Simulation summary

FKO10V4 (#36) by r2SCAN → density 2.91 g/cm³, energy above competing phases 32 meV/atom, cohesive energy 5.59 eV/atom
C16H12CdN6O4 (#15) by r2SCAN+rVV10 → density 2.01 g/cm³
AlGe2Te3Zr3 (#59) by r2SCAN+rVV10 → density 7.06 g/cm³, energy above competing phases 19 meV/atom, cohesive energy 5.02 eV/atom, states at Fermi level 0.28 per eV per atom
TiSiO4 (titanium orthosilicate) (#141) by r2SCAN+U → density 3.99 g/cm³
MnAl2TiO6 (manganese aluminum titanium oxide) (#146) by HSE06 (remark: not the ground state) → density 4.428 g/cm³, mean distance to the nearest neighbour 1.898 Å, lattice constant a 4.969 Å, lattice constant c 13.30 Å, mean distance from the Ti site to its 6 nearest neighbours 1.966 Å
VCo3P3 (vanadium cobalt phosphide) (#36), non-spin-polarized by r2SCAN+rVV10 → density 6.41 g/cm³, cohesive energy 4.90 eV/atom, states at Fermi level 0.528 per eV per atom
AgO (silver(I,III) oxide) (#131) by r2SCAN → density 7.08 g/cm³ [expt.: AgO (P21/c): density = 7.4 g/cm³ (pycnometer)]
Al0.52Hf0.48O1.74 glass by r2SCAN+rVV10 (remark: a learned potential made the glass) → density 6.742 g/cm³, Young's modulus 159.952 GPa, mean coordination of the cations 5.511, mean bond length 1.979 Å, formation energy -3.480 eV/atom
InW3O9 (indium tungsten oxide) (#183) by r2SCAN+U → density 7.44 g/cm³
GdV2O4 (gadolinium vanadium oxide) (#62) by r2SCAN → density 7.02 g/cm³, energy above competing phases 44 meV/atom, cohesive energy 6.46 eV/atom
BBe7NO7 (#156) by r2SCAN → density 3.09 g/cm³, energy above competing phases 48 meV/atom, cohesive energy 6.32 eV/atom
SrCa2O2(O2) (P4/nmm) by r2SCAN → density 3.94 g/cm³, energy above competing phases 38 meV/atom, cohesive energy 5.17 eV/atom
Sr2CoMoO6 (strontium cobalt molybdenum oxide) (#2) by r2SCAN+U → density 5.71 g/cm³
silicon aluminum oxynitride glass (Al/(Si+Al) = 0.38, N/(N+O) = 0.06) by r2SCAN+rVV10 (remark: a learned potential made the glass) → density 2.469 g/cm³, Young's modulus 85.484 GPa, mean coordination of the cations 4.036, mean bond length 1.688 Å, formation energy -2.869 eV/atom
Ir3Si2 (iridium silicide) (#187) by r2SCAN → density 14.02 g/cm³, energy above competing phases 498 meV/atom, cohesive energy 6.32 eV/atom, states at Fermi level 0.66 per eV per atom [expt.: Ir3Si2 (hexagonal, P63/mmc): density = 15.22 g/cm³]
In0.59Ga0.24Al0.17Ox glass by r2SCAN+rVV10 (remark: a learned potential made the glass) → density 5.939 g/cm³, Young's modulus 114.368 GPa, mean coordination of the cations 5.150, mean bond length 2.044 Å, formation energy -2.074 eV/atom
intermetallic Sc2Tc (#139) by r2SCAN → density 5.17 g/cm³, energy above competing phases 7 meV/atom, cohesive energy 4.97 eV/atom, states at Fermi level 1.00 per eV per atom
non-crystalline Co0.5B0.19Fe0.19Y0.12 by r2SCAN (remark: a learned potential made the glass) → density 7.181 g/cm³, formation energy -0.032 eV/atom
NF3 (nitrogen trifluoride) (#160) by r2SCAN+rVV10 → density 2.07 g/cm³, energy above competing phases 10 meV/atom, cohesive energy 2.43 eV/atom
CsThCuPo3 (P21/m) by r2SCAN+rVV10 → density 7.40 g/cm³, cohesive energy 3.97 eV/atom
O8Se2TeTi (#39) by r2SCAN+rVV10 → density 5.21 g/cm³, cohesive energy 4.34 eV/atom
Te0.8Ge0.13Ga0.07 glass by r2SCAN+rVV10 (remark: a learned potential made the glass) → density 5.504 g/cm³, Young's modulus 21.257 GPa, mean coordination 2.618, mean bond length 2.717 Å, formation energy 0.012 eV/atom
Tl2Li2SeTe (P4mm) by HSE06 → density 6.561 g/cm³, mean distance to the nearest neighbour 2.917 Å, lattice constant a 4.575 Å, lattice constant c 7.607 Å, mean distance from the Tl site to its first shell of neighbours 3.582 Å
HgMg3Se3Te (#156) by r2SCAN → density 4.630 g/cm³, mean distance to the nearest neighbour 2.627 Å, lattice constant a 4.342 Å, lattice constant c 14.02 Å, mean distance from the Mg site to its 4 nearest neighbours 2.622 Å